- La₂ZnO₄ (space group C2/m), 3d core orbital of lanthanum, reference: fcc lanthanum, in space group 225: r²SCAN initial state part of the shift -3.80 eV
- K6CoSe4 (space group P63mc), Co 2p core level, reference: CoTe2, in space group 164: r²SCAN initial state part of the shift -0.06 eV